According to r²SCAN+rVV10, monoclinic LiTl$_2$AcCl$_6$ in P2$_1$/c has a calculated smallest direct gap including spin–orbit coupling (SOC) of 4.25 eV.
According to r²SCAN, tetragonal CrPd$_6$Bi in P4/mmm has a N(E$_F$) with SOC of 0.79 per eV per atom.